Calculations on tetragonal SrMgCr<sub>2</sub>O<sub>8</sub> (I-4m2) with LAK yield a cell volume per atom of 13.7 Å3/atom.
Calculations on tetragonal Ga<sub>4</sub>CO<sub>4</sub> (I-4) with SevenNet-l3i5 (machine-learned potential) yield a cell volume per atom of 13.5 Å3/atom.